NaScAs2O7 (C2) by DFT (r2SCAN) -> average Bader volume of Na 8.5 Å³, average Bader volume of Sc 8.5 Å³, average Bader volume of As 7.5 Å³, average Bader volume of O 15.9 Å³
ZrInCuSe2S (Cmcm) by DFT (r2SCAN) -> electron effective mass m* 0.56 m_e
Pd8V3Ti (Pmmm) by DFT (r2SCAN) -> elastic shear modulus 69 GPa, Young's modulus (Y) 183 GPa
zircon-type ZrSiO4, Al-Al pair (AlSi–AlSi) by hybrid DFT (HSE06) -> (0/2−) level relative to the valence band maximum 1.16 eV, (0/2−) level's depth below the conduction band minimum 5.29 eV
AlBiBa2O6 (Fm-3m) by DFT (r2SCAN) -> net spin moment 0.00 μ_B/atom
MgCu2GeSe4(001) surface (I-42m), outermost layer half a plane of Cu, subsurface 2 Se, from the bulk band edges by hybrid DFT (HSE06) -> surface ionisation energy 5.37 eV
VAgCaO4 (Pnma) by DFT (r2SCAN) -> high-frequency dielectric constant 4.09, lowest optical phonon frequency at Γ 27 cm^-1, maximum zone-center phonon frequency with LO-TO splitting 914 cm^-1
MoNa3O4 (Pmn2_1) by r²SCAN+U+rVV10 -> largest local moment 0.45 Bohr magnetons, saturation magnetic polarisation J_s 0.00 T, energy of the lowest non-ferromagnetic order relative to the ferromagnetic state -5 meV per magnetic atom
LaYRh4Ge4 (P4/mmm) by DFT (r2SCAN) -> elastic tensor component C11 217 GPa, elastic tensor component C12 100 GPa, elastic tensor component C13 96.1 GPa, elastic tensor component C33 178 GPa, elastic tensor component C44 74.6 GPa, elastic tensor component C66 97.8 GPa
Cu2Al2TeSe3 (C2) by DFT (r2SCAN) -> average volume per atom 22.9 Å³ per atom
GaZnLa2 (Fm-3m) by DFT (r2SCAN) -> C_abs/V of a small sphere in water (400–700 nm) 16 μm²/μm³, C_abs/V of a small sphere in water (700–1350 nm) 4.0 μm²/μm³
Hf3PdPt2Zn2Al (Amm2) by DFT (r2SCAN) -> Zn 3d orbital occupancy per atom 9.9, occupied Zn 3d band center relative to the Fermi level -7.33 eV, Al 3p orbital occupancy per atom 2.5, occupied Al 3p band center relative to the Fermi level -3.24 eV
cesium hexachloromolybdate(IV) (Fm-3m) by r²SCAN+U+rVV10 -> elastic shear modulus 5.9 GPa, Young's modulus (Y) 15.8 GPa, Poisson's ratio 0.34, crystallographic density D_x 3.60 g/cm3, bulk modulus B 16.1 GPa, universal anisotropy 3.7
AlPSiS (P3m1) by HSE06+D3(BJ) -> formation enthalpy -0.60 eV atom⁻¹
orthorhombic perovskite SZO (Pnma), +1.2% strain applied along the [100] axis by GLLB-SC -> theoretical lowest direct bandgap 6.936 eV
IrCoCa (Imma) by DFT (r2SCAN) -> Co 3d orbital occupancy per atom 7.8, occupied Co 3d band center relative to the Fermi level -2.43 eV, Ir 5d orbital occupancy per atom 8.3, occupied Ir 5d band center relative to the Fermi level -2.79 eV